Simulation summary

According to r2SCAN, Ta2BP (P63/mmc) has a shortest Ta–B distance of 2.28 Å and a shortest Ta–P distance of 2.56 Å.

According to N12, Pt2Pd2Ni5 (C2/m) has a total magnetic moment per atom of 0.50 μB per atom.

At the r2SCAN+rVV10 level, a-Hf0.48Ti0.22La0.2Ba0.1Ox (remark: a learned potential made the glass; this method failed its lab check; its conductivities tend to be low) shows a kAF (T = 300 K) of 0.705 W/m-K and a thermal diffusivity D at room temperature of 0.308 mm²/s.

At the r2SCAN level, Rh5CuIn6 (P2/m) shows a real part of the relative permittivity at 633 nm of -1.7 and an Im(ε) at 633 nm of 13.